Calculated properties

r2SCAN meta-GGA run on CuNi2Zr (No. 139) finished: mass density = 8.510 g cm⁻³, mean nearest-neighbour (NN) spacing = 2.639 Å, unit cell dimension a = 3.817 Å, lattice constant c = 7.292 Å, average nearest-neighbor distance at the 12-coordinate Zr site = 2.659 Å
r2SCAN meta-GGA run on LiMg2RuH7 (P63/mmc) finished: Pugh's ratio B/G = 1.41, speed of longitudinal sound waves = 6.48 km s⁻¹, transverse sound velocity = 3.91 km s⁻¹, mean sound speed = 4.33 km s⁻¹, Θ_D = 616 K, minimum lattice thermal conductivity κ_min = 1.8 W/mK
r2SCAN meta-GGA run on Y4Pd7Pt8 (P4/m) finished: volume per atom = 17.3 Å^3/atom
r2SCAN+rVV10 run on cubic calcium zirconate finished: heat of formation = -3.44 eV/atom; vs observed: CaZrO3 (perovskite, Pnma): formation enthalpy = -1766.9 kJ/mol (298.15 K)
r2SCAN+rVV10 run on Au3CsSe2 (No. 164) finished: mean on-site interatomic force constant (IFC) for Cs = 23 N/m, mean on-site interatomic force constant (IFC) for Au = 103 N/m, mean on-site interatomic force constant (IFC) for Se = 148 N/m
r2SCAN meta-GGA run on SnGaRh2Ca (No. 129) finished: Fermi-level density of states = 0.50 per eV per atom
r2SCAN+SOC run on BaCaGe (Pnma) (remark: The undoped crystal's own electrons and holes change the coefficient by 10 μV/K or more up to 10¹⁹ per cm³ at 600 K and up to 10²⁰ at 900 K, and the second set's often at heavier doping and lower temperature too. Those values, of which some even have their sign reversed, hang on the gap, and on giving electrons and holes the same relaxation time. r2SCAN usually makes a gap too narrow. HSE06 gives these bands a gap of 0.68 eV) finished: intrinsic carrier density at 300 K = 1.8e+15 cm⁻³, intrinsic carrier density at 600 K = 6e+17 cm⁻³, intrinsic carrier density at 900 K = 6.8e+18 cm⁻³
PBEsol+SOC run on Rh2Th (No. 194) finished: ρ (I ∥ a) at 300 K = 60 μΩ·cm, c-axis resistivity at 300 K = 80 μΩ·cm
HSE06 hybrid DFT run on Al3WTa2 (No. 166) finished: electronic DOS in a window of about ±0.2 eV centered on the Fermi energy = 0.474 states/eV per atom
OFR2 run on face-centered cubic rhodium finished: bulk modulus B_0 = 292 GPa; vs observed: bulk modulus = 266.5 GPa (300 K)
r2SCAN meta-GGA run on MnEuH5 (No. 62) finished: mean atoms-in-molecules (AIM) charge on Eu = 1.55 e, mean atoms-in-molecules (AIM) charge on Mn = 0.90 e, mean atoms-in-molecules (AIM) charge on H = -0.49 e
r2SCAN meta-GGA run on W2NdRbO8 (No. 15) finished: 2p orbital population per O atom (occupied states) = 4.8, occupied O 2p band center relative to the valence band maximum = -1.92 eV
r2SCAN+rVV10 run on PtHg2Cs2Br8 (No. 12) finished: mean atoms-in-molecules (AIM) charge on Cs = 0.85 e, mean atoms-in-molecules (AIM) charge on Hg = 0.72 e, mean atoms-in-molecules (AIM) charge on Pt = 0.32 e, mean atoms-in-molecules (AIM) charge on Br = -0.43 e
r2SCAN+rVV10 run on Sc3InSe6 (P2) finished: magnetic moment per atom = 0.00 μB per atom
r2SCAN+SOC run on CsLiZrCl6 (P-31c) finished: valence-band spin splitting Δ_v = 0.00 meV, spin-splitting parameter α of the valence band = 0.00 eV Å, conduction-electron spin splitting = 0.00 meV, spin-splitting parameter α of the conduction band = 0.00 eV Å
r2SCAN with HSE06 band edges run on Sr2Sn (Pnma), B on Sn's site, in the growth that favours it most finished: defect formation energy with E_F halfway between the VBM and CBM = 2.39 eV
r2SCAN meta-GGA run on Nd3BeCrS7 (P63) finished: heat of formation = -1.89 eV/atom
HISS run on V4AlMo3 (Fmmm) finished: computed band gap = 0.00 eV
HSE06 hybrid DFT run on In3Al5Cu2Ag2 (No. 42) finished: volume per atom = 19.3 Å^3/atom
B1WC run on Ga4NAs2Sb (No. 121) finished: computed band gap = 1.21 eV
r2SCAN+U run on TiSc2O5 (No. 36) finished: G = 72 GPa, Young modulus = 189 GPa
r2SCAN meta-GGA run on Rb2SOF4 (No. 63) finished: energy separation between the two highest valence bands = 0.00 eV
r2SCAN meta-GGA run on In4Au2EuCa (No. 38) finished: Ca 3d partial density of states at the Fermi level per eV per Ca atom = 0.29, Eu 5d partial density of states at the Fermi level per eV per Eu atom = 0.44, Eu 4f partial density of states at the Fermi level per eV per Eu atom = 0.65, Au 5d partial density of states at the Fermi level per eV per Au atom = 0.050, In 5s partial density of states at the Fermi level per eV per In atom = 0.042, In 5p partial density of states at the Fermi level per eV per In atom = 0.28
r2SCAN meta-GGA run on InAuS (No. 14) finished: bulk modulus B_0 = 57 GPa
r2SCAN with HSE06 band edges run on cubic barium fluoride, Ba monovacancy (V_Ba) (remark: further charges may be stable) finished: number of unpaired electrons per defect of charge -1 = 1, number of unpaired electrons per defect of charge -2 = 0.00
TASK run on ordered YSi1.5Ge1.5 (No. 38), 1 + 1 superlattice finished: computed band gap = 0.00 eV
r2SCAN+rVV10 run on C3H2AgN3O3 (No. 14) finished: Pugh's ratio B/G = 3.29, speed of longitudinal sound waves = 3.96 km s⁻¹, transverse sound velocity = 1.84 km s⁻¹, mean sound speed = 2.07 km s⁻¹, Θ_D = 283 K, minimum lattice thermal conductivity κ_min = 0.89 W/mK
HSE06 hybrid DFT run on BiCa4NTe (No. 63) finished: ion-clamped dielectric constant = 7.38, refr. index = 2.72, birefringence δ = 0.087, normal-incidence reflectance below the band gap = 0.213, electronic polarisability = 29.8 Å³ per formula unit
r2SCAN+U shifted to the HSE06 gap run on Na2UO5B (No. 63) finished: index of refraction for a-polarized light (589 nm) = 1.85, real part of the refractive index for E ∥ b at 589 nm = 1.73, refractive index for 589 nm light polarised parallel to the c-axis = 1.73
r2SCAN meta-GGA run on Au2BaSiS4 (No. 23) finished: volume per atom = 24.8 Å^3/atom
r2SCAN meta-GGA run on La4InSn3 (Pmm2) finished: indium electric field gradient (V_zz) = -11.3 ×10²¹ V/m², η_Q(In) = 0.78, magnitude of e²qQ/h at the In site = 210 MHz, max. NQR freq. (In) = 33.3 MHz
r2SCAN meta-GGA run on Ga3Zn5Ca2 (No. 72) finished: reflectance at 450 nm = 54 %, reflectance at 550 nm = 53 %, reflectance at 633 nm = 57 %, reflectance at 650 nm = 59 %